Calculations on Y2CuGa [P4/mmm] with r²SCAN yield a Vzz at the Ga nucleus of -4.94 ×10²¹ V/m², an EFG asymmetry parameter η at the Ga site of 0.00, a magnitude of the Ga quadrupole coupling constant of 20.4 MHz and a highest Ga NQR frequency of 10.2 MHz.
Calculations on HfZrW2Ag2 [Imma] with BEEF-vdW yield a calculated electronic band gap of 0.00 eV.
With r²SCAN, we obtain for TiIr4Al3 [I4/mmm] a G of 121 GPa, an E of 312 GPa, a negative ratio of transverse to axial strain of 0.29, a density of 13.4 g/cm^3, a bulk modulus of 249 GPa and a universal anisotropy index A^U of 0.45.
Calculations on YGaTe3 [Ama2] with HSE06 with spin–orbit coupling yield an intrinsic Saa(600 K) of -85 uV/K, an intrinsic Saa(900 K) of -82 uV/K, a Seebeck coefficient Sb of the undoped material at 600 K of -429 uV/K, a Seebeck coefficient Sb of the undoped material at 900 K of -321 uV/K, an intrinsic c-axis thermopower at 600 K of -134 uV/K and an intrinsic c-axis thermopower at 900 K of -167 uV/K.
With r²SCAN, we obtain for Na3Y3PdO8 [R-3m] a Vzz at the Na nucleus of -0.78 ×10²¹ V/m², an EFG asymmetry parameter η at the Na site of 0.22, a magnitude of the Na quadrupole coupling constant of 1.95 MHz, a highest Na NQR frequency of 0.983 MHz, a Vzz at the Y nucleus of 12.9 ×10²¹ V/m² and an EFG asymmetry parameter η at the Y site of 0.10.
With GGA-PBEsol, we obtain for ordered Cs2Rb2Zn0.5Hg0.5Bi2 [C2/m] (remark: doubtful) a hole effective mass (harmonic mean over directions) of 1.084 m_e.
With PBEsol+DMFT, we obtain for WCo3 [R-3m] a maximum long-time d-shell magnetic moment in the paramagnetic phase of 0.245 μ_B, a largest equal-time local magnetic moment of any d shell of 1.463 μ_B and a quasi-particle mass in units of the bare band mass of 1.497.
Calculations on RbAgMn2Br6 [C2/c] with r2SCAN+U+rVV10 yield a calculated electronic band gap of 3.32 eV.